First-principles data

Hf2Ti2VN5 [Imm2] by GGA-PBEsol => total magnetic moment 0.34 μB per formula unit
SbSI [Pnma] by GGA-PBE => total magnetic moment 0.00 μB per formula unit